{"compound": "ScTaPd2Ga2", "space_group": "Pmc21", "method": "r2SCAN meta-GGA", "conventional cell volume [Å³]": 197.1, "number of atoms in the cell": 12}
{"compound": "GaBO3", "space_group": "P21", "method": "HSEsol", "conventional cell volume [Å³]": 101.0, "number of atoms in the cell": 10}
{"compound": "Li2Tl2SSe3", "space_group": "C2", "method": "r2SCAN meta-GGA", "conventional cell volume [Å³]": 422.4, "number of atoms in the cell": 16, "volume per atom [Å³]": 26.40}
{"compound": "monoclinic Na₃LaHo₂Se₆", "space_group": "C2/m", "method": "r2SCAN+rVV10", "conventional cell volume (24 atoms) [Å³]": 620.9}
{"compound": "FeCu4Ni4", "space_group": "I4/mmm", "method": "GGA-PBEsol", "conventional cell volume [Å³]": 196.0, "number of formula units Z": 2}
{"compound": "orthorhombic arsenic oxytrifluoride (AsOF₃)", "space_group": "Imm2", "method": "r2SCAN+D4", "conventional cell volume [Å³]": 145.6, "number of formula units Z": 2}
{"compound": "zinc-blende gallium phosphide", "method": "PBE+D4", "conventional cell volume (Z = 4) [Å³]": 161.4}
{"compound": "orthorhombic TiFe₅Co₆", "space_group": "Cmmm", "method": "r2SCAN meta-GGA", "conventional cell volume [Å³]": 281.8, "number of formula units Z": 2}
{"compound": "orthorhombic ordered Mo₀.₅W₀.₅Co₂Ni", "space_group": "Cmmm", "method": "HSE06 hybrid DFT", "conventional cell volume (16 atoms) [Å³]": 179.6}
{"compound": "trigonal Fe₂Ni₃", "space_group": "P3̄m1", "method": "PET-OMat-S (machine-learned potential)", "conventional cell volume (10 atoms) [Å³]": 111.4}
{"compound": "tetragonal Hf₄FePt", "space_group": "P4/mcc", "method": "r2SCAN+rVV10", "conventional cell volume [Å³]": 225.2, "number of formula units Z": 2}
{"compound": "monoclinic SnTeO₄", "space_group": "C2", "method": "r2SCAN+rVV10", "conventional cell volume [Å³]": 474.5, "number of formula units Z": 6}
{"compound": "tetragonal Nb₄GaSi", "space_group": "I422", "method": "GGA-PBEsol", "conventional cell volume (Z = 2) [Å³]": 196.0}
{"compound": "cubic MgIn₅O₈", "space_group": "F4̄3m", "method": "r2SCAN meta-GGA", "conventional cell volume [Å³]": 757.1, "number of atoms in the cell": 56}
{"compound": "hexagonal manganese selenide (MnSe)", "space_group": "P6₃/mmc", "method": "GGA-PBEsol", "remark": "not the ground state", "conventional cell volume [Å³]": 69.40, "number of formula units Z": 2, "volume per atom [Å³]": 17.35}
{"compound": "rhombohedral Ni₂AgIn₄", "space_group": "R3̄m", "method": "HSE06 hybrid DFT", "conventional cell volume (hexagonal axes) [Å³]": 421.0, "number of atoms in the cell": 21, "volume per atom [Å³]": 20.05}